First-principles data

We ran DFT-r2SCAN on La2CuZn16 (space group R3m) and found that its ΔHf is -0.29 eV/atom.
We ran MACE-MPA-0 (machine-learned potential) on Mn3Ir (space group Pm-3n) (remark: not the ground state) and found that its ΔHf is -0.13 eV/atom.
We ran r2SCAN+rVV10 on CsGaBi2Sb2 (space group Pnma) and found that its ΔHf is -0.30 eV/atom.
We ran r2SCAN+U on CuMnRhO6 (space group C2/c) and found that its ΔHf is -1.00 eV/atom.
When Rb2Cu2MnTe4 (space group C2/m) is calculated with r2SCAN+rVV10, the ΔHf is -0.62 eV/atom.
When H2Pb2Se2BrCl (space group Cm) is calculated with r2SCAN+rVV10, the ΔHf is -0.65 eV/atom.
We ran DFT-r2SCAN on CaFeSi (space group P4/nmm) and found that its ΔHf is -0.37 eV/atom.
When La3Cu9Zn2 (space group Immm) is calculated with DFT-r2SCAN, the ΔHf is -0.17 eV/atom.